DFT (PBEsol) predicts that In2Al5P3Bi4 (R3m) has a cell volume V (hexagonal axes) of 1180 Å³, a number of formula units Z of 3 and a volume per atom of 28.09 Å³.
r2SCAN meta-GGA gives InSeS (C2/m) a volume of the unit cell of 284.9 Å³ and a number of formula units Z of 4.
PET-MAD-S 1.6 (machine-learned potential) gives Sc4Se3STe2 (C2) a cell volume V of 533.1 Å³ and a number of formula units Z of 2.
r2SCAN+rVV10 predicts that TlFeTe2 (P21/c) has a cell volume V of 1008 Å³ and a number of formula units Z of 8.
MACE-MPA-0 (machine-learned potential) gives LaAl2GaO6 (R3) a unit cell volume (hexagonal axes, 30 atoms) of 321.0 Å³.
OFR2 gives ScAlN2 (P3m1) a unit cell volume of 49.32 Å³ and a number of formula units Z of 1.
r2SCAN meta-GGA predicts that Fe5Ni6Ga (C2/m) has a unit-cell volume (Z = 2) of 271.9 Å³ and a volume per atom of 11.33 Å³.
r2SCAN+rVV10 gives Tl2Hg3Te4 (C2/c) a unit cell volume of 1159 Å³ and a number of formula units Z of 4.
HSE06 hybrid DFT predicts that Lu2O2(O2) (C2/m) has a conventional cell volume (Z = 2) of 146.4 Å³.
r2SCAN meta-GGA gives Pu2Rh3Al (R-3m) a cell volume V (hexagonal axes, Z = 3) of 319.0 Å³.
optB86b-vdW predicts that YCu (Pm-3m) has a cell volume V of 40.93 Å³, a number of atoms in the cell of 2 and a volume per atom of 20.47 Å³.
DFT (PBEsol) gives ferroelectric LiTaO3 (R3c) a volume of the unit cell (hexagonal axes) of 315.8 Å³, a number of atoms in the cell of 30 and a volume per atom of 10.53 Å³.
MS-B86bl gives Ti (Im-3m) a volume of the unit cell of 34.55 Å³ and a number of atoms in the cell of 2.
DFT (PBEsol) gives NbTi3Si4 (Pmmm) a volume of the unit cell of 116.1 Å³ and a number of formula units Z of 1.
optB88-vdW predicts that Ge4S5TeSe2 (Cm) has a cell volume of 537.1 Å³ and a number of formula units Z of 2.
SevenNet-0 (machine-learned potential) gives SnSe2 (P21) a unit cell volume (12 atoms) of 423.1 Å³.
r2SCAN meta-GGA predicts that Cd3Sb2 (Pn-3m) has a volume of the conventional unit cell (Z = 2) of 309.3 Å³ and a volume per atom of 30.93 Å³.
DFT (PBEsol) gives Cs2PbBrI3 (Immm) a unit cell volume (14 atoms) of 690.5 Å³ and a volume per atom of 49.32 Å³.
DFT (PBE) predicts that BaMg2Sb2 (C2/m) has a conventional cell volume of 336.4 Å³ and a number of formula units Z of 2.
r2SCAN meta-GGA gives TlPrTe2 (R-3m) a volume of the unit cell (hexagonal axes, 12 atoms) of 448.1 Å³ and a volume per atom of 37.34 Å³.
r2SCAN meta-GGA predicts that ScCoAl (Amm2) has a unit cell volume of 373.0 Å³ and a number of atoms in the cell of 24.
PET-OMat-S+D3(BJ) (machine-learned potential) gives ScAsSe2Te (R3m) a unit cell volume (hexagonal axes, 15 atoms) of 360.2 Å³ and a volume per atom of 24.01 Å³.
r2SCAN meta-GGA predicts that BiTeO4F (C2/m) has a unit cell volume of 486.9 Å³ and a number of atoms in the cell of 28.
HSE06 hybrid DFT gives CsI2Cl (R-3m) a cell volume V (hexagonal axes) of 567.7 Å³ and a number of formula units Z of 3.
r2SCAN meta-GGA predicts that PtAg2Zn3 (P4/mmm) has a cell volume V (6 atoms) of 90.45 Å³.
r2SCAN meta-GGA predicts that La2Zn5Ge (Cmcm) has a volume of the conventional unit cell of 653.4 Å³ and a number of atoms in the cell of 32.
DFT (PBEsol) gives ordered Hg0.2Zn0.8Te0.8S0.2 (I-4) a unit-cell volume of 539.6 Å³ and a number of atoms in the cell of 20.
PET-OMAD-S (machine-learned potential) predicts that TiRu3Al2 (P-3m1) has a volume of the conventional unit cell (6 atoms) of 80.80 Å³.
DFT (PBEsol) predicts that ordered Zr1.5Ti0.5VC3 (P3m1) has a volume of the conventional unit cell of 130.8 Å³, a number of atoms in the cell of 12 and a volume per atom of 10.90 Å³.
PET-OMAD-S (machine-learned potential) gives In4AlP2Sb3 (R3m) a unit cell volume (hexagonal axes, 30 atoms) of 887.1 Å³ and a volume per atom of 29.57 Å³.
AM05 gives Pb2HfOS3 (Immm) a volume of the unit cell of 302.9 Å³ and a number of formula units Z of 2.
r2SCAN meta-GGA gives MnNi5Se (P4/mmm) a cell volume (7 atoms) of 86.38 Å³ and a volume per atom of 12.34 Å³.